Within DFT-r2SCAN, the nickel indium antimonide Ni₉InSb₂ [No. 123] is found to have a convex hull distance ΔE_hull of 31 meV per atom, a cohesive energy of the solid of 4.21 eV per atom, a total density of states (TDOS) at E_F of 0.36 per eV per atom, a bare linear specific-heat coefficient γ_b of 10.1 mJ/(mol K²), a crystal density of 9.77 g/cm3 and a spin-orbit-corrected formation energy per atom of -0.096 eV per atom. Ti5NiSb2 [I4/mcm] was studied in DFT-r2SCAN, where its convex hull distance ΔE_hull equals 15 meV per atom, its cohesive energy of the solid equals 4.65 eV per atom, its total density of states (TDOS) at E_F equals 0.90 per eV per atom, its bare linear specific-heat coefficient γ_b equals 17.04 mJ/(mol K²), its crystal density equals 6.51 g/cm3 and its spin-orbit-corrected formation energy per atom equals -0.508 eV per atom. BaInGa intermetallic [No. 12] was studied in DFT-r2SCAN, where its convex hull distance ΔE_hull equals 34 meV per atom, its cohesive energy of the solid equals 3.01 eV per atom, its total density of states (TDOS) at E_F equals 0.16 per eV per atom, its bare linear specific-heat coefficient γ_b equals 1.14 mJ/(mol K²) and its crystal density equals 6.10 g/cm3. Within DFT-r2SCAN, MgPdZn11 [C2/m] is found to have a convex hull distance ΔE_hull of 52 meV per atom, a cohesive energy of the solid of 1.81 eV per atom, a total density of states (TDOS) at E_F of 0.29 per eV per atom, a bare linear specific-heat coefficient γ_b of 8.8 mJ/(mol K²) and a crystal density of 7.22 g/cm3. Within DFT-r2SCAN, the lithium cerium protactinium selenide Li₃CePa₂Se₆ [No. 12] is found to have a convex hull distance ΔE_hull of 43 meV per atom, a cohesive energy of the solid of 4.67 eV per atom, a total density of states (TDOS) at E_F of 0.33 per eV per atom, a bare linear specific-heat coefficient γ_b of 9.2 mJ/(mol K²), a crystal density of 6.27 g/cm3 and a spin-orbit-corrected formation energy per atom of -1.618 eV per atom. Within DFT-r2SCAN, V₂Ni₆Pt intermetallic [No. 12] is found to have a convex hull distance ΔE_hull of 33 meV per atom, a cohesive energy of the solid of 5.01 eV per atom, a total density of states (TDOS) at E_F of 0.83 per eV per atom, a bare linear specific-heat coefficient γ_b of 17.64 mJ/(mol K²), a crystal density of 10.49 g/cm3 and a spin-orbit-corrected formation energy per atom of -0.236 eV per atom. the calcium magnesium palladium antimonide Ca₂MgPd₃Sb₄ [No. 115] was studied in DFT-r2SCAN, where its convex hull distance ΔE_hull equals 69 meV per atom, its cohesive energy of the solid equals 3.59 eV per atom, its total density of states (TDOS) at E_F equals 0.39 per eV per atom, its bare linear specific-heat coefficient γ_b equals 9.1 mJ/(mol K²), its crystal density equals 6.52 g/cm3 and its spin-orbit-corrected formation energy per atom equals -0.745 eV per atom. TlCuMnBr6 [P312] was studied in r²SCAN+U+rVV10, where its convex hull distance ΔE_hull equals 70 meV per atom, its total density of states (TDOS) at E_F equals 0.29 per eV per atom, its bare linear specific-heat coefficient γ_b equals 6.12 mJ/(mol K²), its crystal density equals 5.46 g/cm3 and its spin-orbit-corrected formation energy per atom equals -0.717 eV per atom. Ba₃FeSbO₇ [No. 107] was studied in r²SCAN+U, where its heat capacity C_v at 50 K equals 53 J/(mol K), its heat capacity C_v at 100 K equals 126 J/(mol K), its heat capacity C_v at 200 K equals 212 J/(mol K), its heat capacity C_v at 298 K equals 250 J/(mol K), its heat capacity C_v at 600 K equals 284 J/(mol K) and its heat capacity C_v at 1000 K equals 294 J/(mol K). HfCu₄Sn intermetallic [No. 216] was studied in DFT-r2SCAN, where its convex hull distance ΔE_hull equals 114 meV per atom, its cohesive energy of the solid equals 4.23 eV per atom, its total density of states (TDOS) at E_F equals 0.72 per eV per atom, its bare linear specific-heat coefficient γ_b equals 10.14 mJ/(mol K²), its crystal density equals 10.46 g/cm3 and its spin-orbit-corrected formation energy per atom equals -0.032 eV per atom. ErCuSi [P63/mmc] was studied in DFT-r2SCAN, where its convex hull distance ΔE_hull equals 0.0 meV per atom, its total density of states (TDOS) at E_F equals 0.35 per eV per atom, its bare linear specific-heat coefficient γ_b equals 2.49 mJ/(mol K²) and its crystal density equals 7.99 g/cm3. Sc₃Ru₃GeSi₂ [No. 189] was studied in DFT-r2SCAN, where its convex hull distance ΔE_hull equals 97 meV per atom, its cohesive energy of the solid equals 5.77 eV per atom, its total density of states (TDOS) at E_F equals 0.30 per eV per atom, its bare linear specific-heat coefficient γ_b equals 6.30 mJ/(mol K²) and its crystal density equals 6.65 g/cm3. Ti₂PtAl₃ intermetallic [No. 65] was studied in PBEsol+DMFT, where its electronic specific-heat coefficient γ equals 12.984 mJ/(mol K²). Within PBEsol+DMFT, Ti₂CoGa intermetallic [No. 216] is found to have an electronic specific-heat coefficient γ of 42.92 mJ/(mol K²). Within r²SCAN+U+rVV10, the cesium calcium chromium bromide Cs₃CaCr₂Br₉ [No. 164] is found to have a convex hull distance ΔE_hull of 29 meV per atom, a total density of states (TDOS) at E_F of 0.08 per eV per atom, a bare linear specific-heat coefficient γ_b of 2.7 mJ/(mol K²) and a crystal density of 4.40 g/cm3. Within DFT-r2SCAN, the lithium palladium mercury phosphide LiPd₄HgP [No. 123] is found to have a convex hull distance ΔE_hull of 19 meV per atom, a cohesive energy of the solid of 3.60 eV per atom, a total density of states (TDOS) at E_F of 0.23 per eV per atom, a bare linear specific-heat coefficient γ_b of 3.78 mJ/(mol K²), a crystal density of 10.16 g/cm3 and a spin-orbit-corrected formation energy per atom of -0.493 eV per atom. Au7In3 was studied in DFT-r2SCAN, where its volume change relative to the constituent elements equals -4.80 %, its formation energy equals -163.8 kJ/mol, its energy relative to competing phases equals -3.4 kJ/mol, its elastic modulus (E) equals 64.800 GPa, its bulk modulus (K) equals 113.0 GPa and its polycrystalline shear modulus equals 23.1 GPa. Ag₄ZnIn₂ intermetallic [No. 12] was studied in DFT-r2SCAN, where its convex hull distance ΔE_hull equals 65 meV per atom, its cohesive energy of the solid equals 2.53 eV per atom, its total density of states (TDOS) at E_F equals 0.27 per eV per atom, its bare linear specific-heat coefficient γ_b equals 4.41 mJ/(mol K²) and its crystal density equals 8.97 g/cm3. Within DFT-r2SCAN, the barium gold silicide Ba₂AuSi₂ [No. 12] is found to have a convex hull distance ΔE_hull of 68 meV per atom, a cohesive energy of the solid of 3.96 eV per atom, a total density of states (TDOS) at E_F of 0.47 per eV per atom, a bare linear specific-heat coefficient γ_b of 5.50 mJ/(mol K²), a crystal density of 6.07 g/cm3 and a spin-orbit-corrected formation energy per atom of -0.602 eV per atom. face-centered cubic Au was studied in DFT-PBEsol, where its mean coefficient of linear thermal expansion at room temperature equals 14.67 ×10⁻⁶ K⁻¹, its thermodynamic Grüneisen parameter γ_th at room temperature equals 3.193, its C_p at room temperature equals 25.74 J/(mol K) and its S(298.15 K) equals 48.15 J/(mol K). Experimentally, Au (Fm-3m) has a linear thermal expansion coefficient of 14.2 10⁻⁶/K (at STP), a Grüneisen parameter of 3.1 (close-packed), a heat capacity of 6.17 cal/(mol K) and a standard entropy of 47.4 J/(mol K) (fcc, 298.15 K). Within PBEsol+DMFT, SrPdPb₃ intermetallic [No. 107] is found to have an electronic specific-heat coefficient γ of 4.190 mJ/(mol K²). Within DFT-r2SCAN, RuIr3Ga4 [Im-3m] is found to have a mean coefficient of linear thermal expansion at room temperature of 9.656 ×10⁻⁶ K⁻¹, a thermodynamic Grüneisen parameter γ_th at room temperature of 2.483, a C_p at room temperature of 194.00 J/(mol K) and a S(298.15 K) of 269.76 J/(mol K). A (11-20) film of Mn3N (about 8 Å thick, with Re for the outermost Mn) was studied in PBEsol+DMFT, where its electronic specific-heat coefficient γ equals 11.284 mJ/(mol K²). Within DFT-r2SCAN, Cu3Au4Al [I4/mmm] is found to have a convex hull distance ΔE_hull of 0.0 meV per atom, a cohesive energy of the solid of 3.78 eV per atom, a total density of states (TDOS) at E_F of 0.28 per eV per atom, a bare linear specific-heat coefficient γ_b of 5.28 mJ/(mol K²), a crystal density of 14.09 g/cm3 and a spin-orbit-corrected formation energy per atom of -0.173 eV per atom. the scandium iron germanide ScFeGe₃ [No. 57] was studied in DFT-r2SCAN, where its convex hull distance ΔE_hull equals 121 meV per atom, its cohesive energy of the solid equals 4.33 eV per atom, its total density of states (TDOS) at E_F equals 0.45 per eV per atom, its bare linear specific-heat coefficient γ_b equals 5.30 mJ/(mol K²) and its crystal density equals 6.31 g/cm3. the praseodymium gold antimonide Pr₃Au₃Sb₄ [No. 220] was studied in r²SCAN+rVV10, where its S_vib at 50 K equals 73 J/(mol K), its S_vib at 100 K equals 191 J/(mol K), its S_vib at 200 K equals 346 J/(mol K), its S_vib at 298 K equals 442 J/(mol K), its S_vib at 600 K equals 614 J/(mol K) and its S_vib at 1000 K equals 741 J/(mol K). Sc5MnCu4 [P4/mmm] was studied in DFT-r2SCAN, where its convex hull distance ΔE_hull equals 24 meV per atom, its cohesive energy of the solid equals 4.11 eV per atom, its total density of states (TDOS) at E_F equals 0.62 per eV per atom, its bare linear specific-heat coefficient γ_b equals 14.6 mJ/(mol K²) and its crystal density equals 5.08 g/cm3. Within DFT-r2SCAN, ordered Ba₀.₅Ca₀.₅Pd₂ [No. 216] is found to have a convex hull distance ΔE_hull of 47 meV per atom, a cohesive energy of the solid of 4.06 eV per atom, a total density of states (TDOS) at E_F of 0.31 per eV per atom, a bare linear specific-heat coefficient γ_b of 2.22 mJ/(mol K²) and a crystal density of 8.26 g/cm3. Co5RuNi6Cu3 [P31m] was studied in PBEsol+DMFT, where its electronic specific-heat coefficient γ equals 131.52 mJ/(mol K²). Within DFT-r2SCAN, Zr3NiSi3 [C2/m] is found to have a convex hull distance ΔE_hull of 0.0 meV per atom, a cohesive energy of the solid of 6.07 eV per atom, a total density of states (TDOS) at E_F of 0.44 per eV per atom, a bare linear specific-heat coefficient γ_b of 7.28 mJ/(mol K²) and a crystal density of 6.00 g/cm3. YMnAl [Imma] was studied in DFT-r2SCAN, where its convex hull distance ΔE_hull equals 0.0 meV per atom, its cohesive energy of the solid equals 4.03 eV per atom, its total density of states (TDOS) at E_F equals 0.79 per eV per atom, its bare linear specific-heat coefficient γ_b equals 5.61 mJ/(mol K²) and its crystal density equals 4.69 g/cm3. Within PBEsol+DMFT, the (11-20) surface of Ti4CuAl3 [R3m] (4.3 Å film) is found to have an electronic specific-heat coefficient γ of 29.120 mJ/(mol K²).